## L10 FePt [P4/mmm]
PBEsol results
current-weighted average electron MFP ⟨ℓ⟩ at room temperature: 35 nm
net majority-spin polarisation of the electric current: 78 %

## Ni₈Pd [I4/mmm]
PBEsol results
current-weighted average electron MFP ⟨ℓ⟩ at room temperature: 63 nm
net majority-spin polarisation of the electric current: 78 %